Computed values

## HfTaWB2 (P4/mbm)
r²SCAN, from the elastic constants results
longitudinal sound speed of a polycrystal: 5.91 km/s
shear sound speed of a polycrystal: 3.60 km/s
Debye temperature from the elastic constants: 507 K

## RaPo (Fm-3m)
r²SCAN, from the elastic constants results
longitudinal sound speed of a polycrystal: 2.52 km/s
shear sound speed of a polycrystal: 1.44 km/s
Debye temperature from the elastic constants: 125 K